Simulation summary

Ba2V2Te2O11 (P21/m, no. 11) by r2SCAN -> self-trapped electron level depth 2.50 eV, self-trapping energy of the electron polaron 1.27 eV
mullite-type Bi2Al4O9 by r2SCAN -> self-trapped electron level depth 1.18 eV, self-trapping energy of the electron polaron 0.15 eV